Calculated properties

| compound | symmetry | functional | remark | result |
|---|---|---|---|---|
| GdAlTe2 | P1 | MACE-MPA-0 (machine-learned potential) | - | unit cell volume 110.0 Å³; number of formula units Z 1 |
| SrMg3PbN4 | Cm | WC | - | unit cell volume 267.8 Å³; number of atoms in the cell 18; volume per atom 14.88 Å³ |
| NbMo2 | P-3m1 | PBEsol | - | unit cell volume (3 atoms) 47.88 Å³ |
| SnSiO4 | C2 | SevenNet-0 (machine-learned potential) | - | unit cell volume (24 atoms) 464.7 Å³ |
| TiAlN2 | P-4m2 | PET-MAD-S 1.6 (machine-learned potential) | - | unit cell volume 45.39 Å³; number of atoms in the cell 4 |
| cubic AlLaO3 | Pm-3m | PET-OMat-S (machine-learned potential) | - | unit cell volume 55.31 Å³; number of formula units Z 1 |
| ZnSe | Fm-3m | HSE06 | - | unit cell volume 151.6 Å³; number of atoms in the cell 8; volume per atom 18.95 Å³ |
| gaudefroyite (Ca4Mn3O3(BO3)3(CO3)) | - | r2SCAN+U | - | unit cell volume (52 atoms) 575.1 Å³ |
| CoNiSi | Pnma | vdW-DF-C09 | - | unit cell volume (Z = 4) 126.8 Å³ |
| ScInGa2O6 | R3 | LAK | doubtful: the cell isn't fully relaxed | unit cell volume (hexagonal axes, 30 atoms) 334.7 Å³ |
| Ta2Ga2Al | C2/c | r2SCAN | - | unit cell volume (Z = 4) 315.4 Å³; volume per atom 15.77 Å³ |
| In3AlN4 | Cm | HSE06 | - | unit cell volume 225.1 Å³; number of formula units Z 2; volume per atom 14.07 Å³ |
| Hf3TiCN3 | Amm2 | MACE-MPA-0 (machine-learned potential) | - | unit cell volume (Z = 2) 181.5 Å³ |
| K2TeBr6 | I4/m | PBEsol | - | unit cell volume (Z = 2) 594.1 Å³ |
| In2AlAs2Sb | Imm2 | PBE+D3 | - | unit cell volume 348.0 Å³; number of atoms in the cell 12; volume per atom 29.00 Å³ |
| Ge2Sc2Se5 | P-3m1 | rev-vdW-DF2 | - | unit cell volume (9 atoms) 211.5 Å³; volume per atom 23.50 Å³ |
| YTi4N5 | P1 | r2SCAN | - | unit cell volume 880.8 Å³; number of atoms in the cell 80 |
| Na3AsSe3 | R3c | r2SCAN | - | unit cell volume (hexagonal axes) 1051 Å³; number of atoms in the cell 42 |
| InGa3N4 | R3m | r2SCAN+D4 | - | unit cell volume (hexagonal axes) 294.4 Å³; number of formula units Z 3 |
| SrAg2GaGe | I4mm | PBEsol | - | unit cell volume 209.4 Å³; number of atoms in the cell 10 |
| LiPrP | P63/mmc | r2SCAN+rVV10 | - | unit cell volume (6 atoms) 119.7 Å³ |
| Mn2VGa3 | P4/mmm | PBEsol | - | unit cell volume (Z = 1) 78.44 Å³; volume per atom 13.07 Å³ |
| ZnTe | P63mc | PBE | - | unit cell volume 236.0 Å³; number of atoms in the cell 8 |
| CsBiO2 | C2/c | r2SCAN | - | unit cell volume (16 atoms) 393.0 Å³; volume per atom 24.56 Å³ |
| CrNi3S4 | P-43m | PBEsol | - | unit cell volume 134.8 Å³; number of atoms in the cell 8 |
| NbSbCl | R3m | LDA | - | unit cell volume (hexagonal axes) 198.8 Å³; number of atoms in the cell 9 |
| Ag4Mg2InGa | P4/mmm | HSE06 | - | unit cell volume 145.4 Å³; number of atoms in the cell 8 |
| Ga2AlBSb4 | I-42m | PBEsol | - | unit cell volume (16 atoms) 409.5 Å³ |
| Al2SSeTe | Cm | LDA | - | unit cell volume 250.8 Å³; number of formula units Z 2 |
| SrPt3P | P4/nmm | r2SCAN | - | unit cell volume 184.3 Å³; number of atoms in the cell 10 |
| CdHg3SSe2Te | Cm | PET-OMat-S (machine-learned potential) | - | unit cell volume 496.5 Å³; number of atoms in the cell 16 |
| IrCo2Ga3 | P4/mmm | PET-OMat-S (machine-learned potential) | - | unit cell volume 76.65 Å³; number of atoms in the cell 6; volume per atom 12.78 Å³ |